Calculated properties

* InAlCr2Se6 (Cm), spins alternating (001) planes: TM (remark: doubtful: it includes the strain energy of another functional's geometry) energy referenced to the state obtained from a ferromagnetic (FM) initial guess -2.51 meV per Cr atom